Simulation summary

r²SCAN with spin–orbit coupling run on Ba2SrB6O12 (R-3c), hole carriers finished: peak relaxation-time-normalized power factor at 300 K = 15 ×10¹⁰ W/(m K² s), peak relaxation-time-normalized power factor at 600 K = 16 ×10¹⁰ W/(m K² s), peak relaxation-time-normalized power factor at 900 K = 15 ×10¹⁰ W/(m K² s)
r²SCAN with HSE06 band edges run on CuHg2BS4 (I-4), substitutional N on the S site (N_S) finished: trap level E_t − E_v (+/-) = 0.35 eV, trap depth E_c − E_t (+/-) = 0.91 eV